Simulation summary

compound, space group, method, minimum optical phonon frequency ω_min at the Γ point (imaginary modes negative) [cm-1]
Ti3V2C2N3, R3m, PET-OMat-S (machine-learned potential), 106.8